DFT results

crystal	space group	functional	result
Fr2CuH3 (francium copper hydride)	C2/c	r2SCAN	energy above hull 0.0 meV/atom; density 5.53 g/cm³; formation energy with spin-orbit coupling -0.141 eV/atom
RbKHgO	Imm2	r²SCAN+rVV10	energy above hull 89 meV/atom; cohesive energy 2.17 eV/atom; density 4.95 g/cm³; formation energy with spin-orbit coupling -0.831 eV/atom
C15H12ClN3O4	Cc	r²SCAN+rVV10	energy above hull 389 meV/atom; cohesive energy 5.00 eV/atom; density 1.62 g/cm³
V11Sb9O40	P-1	r²SCAN+U	energy above hull 23 meV/atom; density 5.81 g/cm³; formation energy with spin-orbit coupling -2.103 eV/atom